{"compound": "CaTiAu2Ge", "space_group": "I-4m2", "method": "HISS", "conventional cell volume (Z = 2) [Å³]": 201.2}
{"compound": "W2O3(PO4)2", "space_group": "R-3m", "method": "r2SCAN+U", "conventional cell volume (hexagonal axes) [Å³]": 562.0, "number of atoms in the cell": 45}
{"compound": "rhombohedral perovskite KNbO3", "method": "MACE-MPA-0 (machine-learned potential)", "conventional cell volume (hexagonal axes, 15 atoms) [Å³]": 205.8, "volume per atom [Å³]": 13.72}
{"compound": "AuGaSe2", "space_group": "Cc, No. 9", "method": "r2SCAN+rVV10", "conventional cell volume (16 atoms) [Å³]": 380.6}
{"compound": "seifertite (SiO2)", "space_group": "Pbcn, No. 60", "method": "PBEsol", "conventional cell volume [Å³]": 92.69, "number of atoms in the cell": 12}
{"compound": "CuCrOS", "space_group": "Pm, No. 6", "method": "PET-OMat-S (machine-learned potential)", "conventional cell volume [Å³]": 110.0, "number of formula units Z": 2}
{"compound": "YHfAu4", "space_group": "P4/mmm, No. 123", "method": "r2SCAN+SOC", "conventional cell volume (6 atoms) [Å³]": 116.1, "volume per atom [Å³]": 19.35}
{"compound": "MgHgSe2", "space_group": "Pmn21", "method": "PET-OMAD-S (machine-learned potential)", "conventional cell volume (8 atoms) [Å³]": 219.3}
{"compound": "Y3MgC", "space_group": "Pm-3m", "method": "r2SCAN", "conventional cell volume (Z = 1) [Å³]": 124.2}
{"compound": "C15 SrPd2", "method": "PET-MAD-S 1.6 (machine-learned potential)", "conventional cell volume (Z = 8) [Å³]": 485.1}
{"compound": "CsRbF2", "space_group": "P4/mmm, No. 123", "method": "SCAN+rVV10", "conventional cell volume [Å³]": 84.39, "number of formula units Z": 1}
{"compound": "Pd4Cu3Sn", "space_group": "I4/mmm, No. 139", "method": "PET-MAD-S 1.6 (machine-learned potential)", "conventional cell volume [Å³]": 228.6, "number of atoms in the cell": 16, "volume per atom [Å³]": 14.29}
{"compound": "B2 NiAl", "space_group": "Pm-3m", "method": "SCAN", "conventional cell volume [Å³]": 23.19, "number of formula units Z": 1}
{"compound": "ZrOSe", "space_group": "F-43m, No. 216", "method": "SCAN", "conventional cell volume [Å³]": 210.9, "number of formula units Z": 4, "volume per atom [Å³]": 17.57}
{"compound": "InSc2N3", "space_group": "P-3m1, No. 164", "method": "PET-MAD-S 1.6+D3(BJ) (machine-learned potential)", "conventional cell volume [Å³]": 69.33, "number of atoms in the cell": 6, "volume per atom [Å³]": 11.56}
{"compound": "ZrSi3O8", "space_group": "P3m1, No. 156", "method": "rigid-ion Morse (force field)", "conventional cell volume (12 atoms) [Å³]": 245.5, "volume per atom [Å³]": 20.46}